Crystal & Space group & Functional & Total (electronic + ionic) dielectric constant \\
\hline
Ca3Al2N4 & C2/c & r2SCAN & 16.8 \\
Sr3Y2Ge3O12 & Ia-3d & r2SCAN & 10.5 \\
protactinium pentachloride & C2/c & r²SCAN and r²SCAN+rVV10 & 6.9 \\
Nd3NS3 & Pnma & r2SCAN & 18.8 \\